DFT results

We ran DFT (r2SCAN) on Au2 Pd5 Ta1 (I4/mmm, No. 139) and found that its reflectivity (450 nm) is 60 %, its reflectivity (550 nm) is 63 %, its reflectivity (633 nm) is 65 % and its reflectivity (650 nm) is 65 %.
When Pt6ZnSb (Fm-3m) is calculated with SG4, the theoretical energy band gap is 0.00 eV.
When Ni3Si on ZnO(000-1) is calculated with r2SCAN with HSE06 band edges (remark: this method failed its lab check), the electron injection barrier is -0.72 eV and the hole injection barrier is 3.22 eV.
We ran DFT (r2SCAN) on W2Ni3Si Laves phase and found that its Weiss constant θ is 301 K.
We ran r2SCAN + spin-orbit coupling on holes in KNO2 (Cm) and found that its S at carrier concentration 1e+18 cm⁻³ and T = 300 K is 726 uV/K, its S at carrier concentration 1e+19 cm⁻³ and T = 300 K is 528 uV/K, its S at carrier concentration 1e+20 cm⁻³ and T = 300 K is 331 uV/K and its S at carrier concentration 1e+21 cm⁻³ and T = 300 K is 148 uV/K.
When Cu3BiTe4 (I-42m) is calculated with DFT (PBEsol), the electronic density of states near the Fermi level (within about 0.2 eV) is 0.557 states/eV per atom.
When Al2 Co4 Cr1 Fe1 (R-3m, No. 166) is calculated with DFT (r2SCAN), the electronic density of states near the Fermi level (within about 0.2 eV) is 0.490 states/eV per atom, the spin polarization near E_F is 53.45 % and the maximum atom-resolved spin moment is 2.874 μ_B.
When In1 K1 Sb4 Ta3 (P6/mmm, No. 191) is calculated with DFT (r2SCAN), the volume per atom is 29.8 Å3/atom.
When Bi1 Ca4 S1 Sb1 (Cmcm, No. 63) is calculated with r2SCAN shifted to the HSE06 gap + spin-orbit coupling, the refractive index along the a axis at 589 nm is 3.65, the refractive index at 589 nm for light polarized along b is 3.57 and the refractive index along the c axis at 589 nm is 3.66.
We ran DFT (r2SCAN) on Ag1 Cu1 O4 P1 (I-4, No. 82) and found that its energy above the convex hull is 31 meV atom⁻¹, its cohesive energy is 4.54 eV/atom and its calculated density is 4.94 g/cm^3.
When As1 B1 Pt6 Sr2 (I4mm, No. 107) is calculated with DFT (r2SCAN), the bulk modulus K is 133 GPa.
When Ga2 Pd7 Sc1 (I4/mmm, No. 139) is calculated with DFT (r2SCAN), the distance between the nearest palladium and gallium atoms is 2.50 Å, the shortest Pd–Pd bond length is 2.81 Å and the distance between the nearest scandium and palladium atoms is 2.81 Å.